Computed values

When Pb2SnTiO6 (space group Fm-3m) is calculated with PBE+U, the cell volume V (Z = 4) is 534.1 Å³.
When ZrSeTe (space group P3m1) is calculated with PBE+D3(BJ), the unit cell volume (3 atoms) is 79.39 Å³.
We ran PBEsol on MgPt2Al (space group I4/mmm) and found that its cell volume V (8 atoms) is 117.2 Å³.
When silver thiophosphate (space group P-43m) is calculated with MACE-MPA-0 (machine-learned potential), the volume of the conventional unit cell (8 atoms) is 178.0 Å³.
We ran SOGGA on Sc2ZnGa (space group Fm-3m) and found that its unit cell volume (16 atoms) is 286.2 Å³.
When Te5Se3O16 (space group Pm) is calculated with rVV10, the conventional cell volume (24 atoms) is 379.7 Å³ and the volume per atom is 15.82 Å³.
We ran HSE06 on Mg4Zn4SeTe7 (space group Pmm2) and found that its unit cell volume is 487.6 Å³ and its number of atoms in the cell is 16.
We ran SevenNet-l3i5 (machine-learned potential) on BaI4 (space group P-1) and found that its cell volume V is 520.9 Å³, its number of atoms in the cell is 10 and its volume per atom is 52.09 Å³.
When TiBiS2 (space group P-6m2) is calculated with PBEsol, the volume of the unit cell (4 atoms) is 83.81 Å³.
We ran SevenNet-0 (machine-learned potential) on Ca2ScTaO6 (space group P4/mmm) and found that its cell volume V (10 atoms) is 132.0 Å³.
When HfSn3S8 (space group R-3m) is calculated with PBE, the cell volume V (hexagonal axes, 36 atoms) is 873.5 Å³.
We ran SevenNet-l3i5 (machine-learned potential) on CaCo2Ge2 (space group I4/mmm) and found that its volume of the conventional unit cell is 163.4 Å³ and its number of atoms in the cell is 10.
When BaY2Mg2C3 (space group P4mm) is calculated with r2SCAN, the unit cell volume (32 atoms) is 757.1 Å³.
We ran r2SCAN on AlTaO4 (space group Pc) and found that its cell volume is 116.8 Å³ and its number of formula units Z is 2.
When In5GaSb5As (space group Cm) is calculated with PBEsol, the unit cell volume (Z = 2) is 779.9 Å³.
We ran PET-OMAD-S (machine-learned potential) on CrTeO6 (space group P4mm) and found that its volume of the unit cell is 108.4 Å³ and its number of formula units Z is 1.
When V4Ru5Zn (space group R-3m) is calculated with r2SCAN, the cell volume (hexagonal axes, Z = 3) is 398.7 Å³.
When Ba2Sr2Fe4O11 (space group P4/mmm) is calculated with r2SCAN, the conventional cell volume (Z = 1) is 238.6 Å³.
We ran PET-OMAD-S (machine-learned potential) on ScAlO3 (space group P21/m) and found that its conventional cell volume (Z = 2) is 118.3 Å³.
We ran SevenNet-l3i5 (machine-learned potential) on SrRuOsO6 (space group P312) and found that its cell volume V is 128.0 Å³ and its number of formula units Z is 1.
When TaW2Ru (space group Fm-3m) is calculated with PBEsol, the cell volume V is 249.1 Å³, the number of atoms in the cell is 16 and the volume per atom is 15.57 Å³.
When Si3GeSn2 (space group Imm2) is calculated with GFN1-xTB (tight binding), the unit cell volume (Z = 2) is 306.1 Å³.
We ran r2SCAN on Na3Mg2Zn2Al3S10 (space group I-42d) and found that its unit cell volume (Z = 4) is 1757 Å³.
We ran MACE-MPA-0 (machine-learned potential) on BaSc2HfO6 (space group P4/mmm) and found that its cell volume (Z = 1) is 133.1 Å³.